Simulation summary

Ti3Mo2Pt (P4/mmm) was studied in EAM (force field), where its min. optical phonon freq. at Γ (imag. as negative) equals 93.27 cm⁻¹.